DFT results

formula; theory; remark; Schottky barrier to the conduction band [eV]; Schottky barrier to the valence band [eV]; measured
Ru2Si on Si(001), with segregated Te; r²SCAN with HSE06 band edges; this method failed a lab check: a barrier's change on adding atoms; 0.237; 0.882; -
P-6m2 WN(0001) on F-43m AlSb(110); r²SCAN+rVV10 with HSE06 band edges; this method failed a lab check: a barrier's change between two metals on one substrate; 0.582; 0.972; -
Cu3Al(001)/Ga2Te5(101) interface; r²SCAN+rVV10 with HSE06 band edges; this method failed a lab check: a barrier's change between two metals on one substrate; 1.03; 0.47; -
Fm-3m Pd(100) on I41/amd TiO2(101), fit 3; r²SCAN+rVV10 with HSE06 band edges; this method failed a lab check: a barrier's change between two metals on one substrate; 0.395; 3.20; Pd on TiO2: Schottky barrier for electrons = 0.67 eV (initial value in air, before hydrogen exposure)
Ag(110)/InGaO3(11-20) interface, fit 2; r²SCAN+rVV10 with HSE06 band edges; this method failed a lab check: a barrier's change between two metals on one substrate; 0.458; 2.84; -
Mo/GaAs(001) stack; r²SCAN with HSE06 band edges; "this method failed a lab check: a barrier's change between two contacts on one III–V crystal; this method failed a lab check: a barrier's change between two nitrides or other such compounds on Si or Ge"; 0.72; 0.51; "Mo on GaAs: Schottky barrier for electrons = 1.04 eV (300 K, n-type; average where reported values spread), Schottky barrier for holes = 0.575 eV (p++ heavily doped)"
NiGe/ZnS(110) stack; r²SCAN with HSE06 band edges; "this method failed a lab check: a barrier's change between two contacts on one III–V crystal; this method failed a lab check: a barrier's change between two nitrides or other such compounds on Si or Ge"; 1.66; 1.70; -
Pt2Si on BP(110); r²SCAN with HSE06 band edges; "this method failed a lab check: a barrier's change between two contacts on one III–V crystal; this method failed a lab check: a barrier's change between two nitrides or other such compounds on Si or Ge"; 1.29; 0.657; -